First-principles data

formula & space group & theory & ρλ along the worst axis [×10⁻¹⁶ Ω m²] \\
\hline
Ba$_{2}$Ga$_{3}$Ge$_{5}$ & P$\bar{4}$m2, No. 115 & DFT-r2SCAN & 252 \\
MgAg$_{7}$Zn$_{2}$Sb$_{2}$ & Cmmm, No. 65 & DFT-r2SCAN & 18.7 \\
Nb$_{4}$NiGa & P4/mcc, No. 124 & DFT-r2SCAN & 23.8 \\
SbAs & R3m, No. 160 & r²SCAN+rVV10 & 86.3 \\
Zr$_{3}$Pt$_{12}$Ga & P4/mmm, No. 123 & DFT-r2SCAN & 41.1 \\
Pt$_{2}$PdSn & P4/mmm, No. 123 & DFT-r2SCAN & 55.0 \\
HfZrZn$_{2}$Al & Amm2, No. 38 & DFT-r2SCAN & 29.3 \\
CuAu$_{9}$In$_{2}$ & P4/mmm, No. 123 & DFT-r2SCAN & 10.7 \\